First-principles data

Compound	Space group	System	Method	Result
AlPGeS	P3m1	-	rVV10	lowest optical phonon at the zone centre (negative if imaginary) 82.92 cm⁻¹
SnCaCl₄	C2/m	with the lattice vectors of CaSnBr₄	r2SCAN+rVV10	calculated smallest direct gap 3.468 eV
HgPb₂O₂Cl₂	C2/m	(010) plane strained biaxially by +2.4%	SCAN	onset of strong absorption (10 per μm) 3.421 eV; reflectance at 589 nm 16.91 %; refractive index at 589 nm 2.397; extinction coefficient at 589 nm 0.000; refractive index at 193 nm 2.126; extinction coefficient at 193 nm 1.362
C₂₂H₈F₈	P-1	-	r2SCAN+rVV10	nearest neighbours (C–H) 1.08 Å; nearest neighbours (C–F) 1.33 Å; nearest neighbours (C–C) 1.37 Å
Bi₂PtPdTm₂	P-4m2	with the lattice vectors of Tm₂PdPtSb₂	r2SCAN	net moment 0.58 μB/atom
LaMgSn	P63/mmc	-	r2SCAN	plasma frequency 2.97 eV; rms Fermi velocity 3.94 ×10⁵ m/s; resistivity times mean free path 23.6 ×10⁻¹⁶ Ω m²; lowest plasma frequency 2.61 eV; highest plasma frequency 3.59 eV; resistivity times mean free path along best axis 15.3 ×10⁻¹⁶ Ω m²
C₃H₅LiO₄	P2₁/c	-	r2SCAN+rVV10	elastic constant (C44) 7.5 GPa; elastic constant (C55) 16.2 GPa; elastic constant (C66) 6.0 GPa; elastic constant (C15) 19.2 GPa; elastic constant (C25) 5.2 GPa; elastic constant (C35) 19.2 GPa
Zn2Si2SbAs3	C2	O on As's site, site 4c at 0.25 0.27 0.74	r2SCAN with HSE06 band edges	emission width at 300 K (electron capture at charge 0) 0.24 eV
GaAl3O6	R-3	-	r2SCAN	rms displacement along one axis (O, 0 K) 4.7 pm; rms displacement along one axis (O, 300 K) 5.8 pm; rms displacement along one axis (Al, 0 K) 4.1 pm; rms displacement along one axis (Al, 300 K) 5.5 pm; rms displacement along one axis (Ga, 0 K) 3.4 pm; rms displacement along one axis (Ga, 300 K) 5.3 pm
yavapaiite-type BaGe(PO4)2	C2/m	-	r2SCAN	vibrational free energy (50 K) 92 meV/atom; vibrational free energy (100 K) 90 meV/atom; vibrational free energy (200 K) 82 meV/atom; vibrational free energy (298 K) 68 meV/atom; vibrational free energy (600 K) -6 meV/atom; vibrational free energy (1000 K) -155 meV/atom
RuMn₂Hf₃	Cmmm	-	r2SCAN	mean Bader charge (Hf) 1.24 e; mean Bader charge (Mn) -1.03 e; mean Bader charge (Ru) -1.67 e
SrCuZnF6	C2	-	r2SCAN+U	calculated least direct gap 2.90 eV